Task: estimate the r2SCAN+D3(BJ)-ATM result for KAg3ZrSe4 [P-43m].
Answer: total (electronic + ionic) dielectric constant 6.1